We ran r²SCAN on Pt3 Rh3 Ru2 (Immm, no. 71) and found that its conventional cell volume is 227.5 Å³ and its number of atoms in the cell is 16.
When Po2 Rb2 Zn1 (Ibam, no. 72) is calculated with PBEsol, the volume of the conventional unit cell is 808.8 Å³ and the number of formula units Z is 4.
When hcp Fe is calculated with PET-OMAD-S (machine-learned potential), the volume of the unit cell is 19.63 Å³ and the number of atoms in the cell is 2.
When CoPtAl (F-43m) is calculated with LAK, the cell volume is 200.3 Å³, the number of formula units Z is 4 and the volume per atom is 16.69 Å³.